First-principles data

According to r2SCAN meta-GGA, bismuth tantalate (BiTaO₄) (No. 65) has a unit cell volume of 170.0 Å³ and a number of formula units Z of 2. At the DFT (PBE) level, BaSc₂NbO₆ (No. 155) shows a conventional cell volume (hexagonal axes, Z = 3) of 414.1 Å³ and a volume per atom of 13.80 Å³.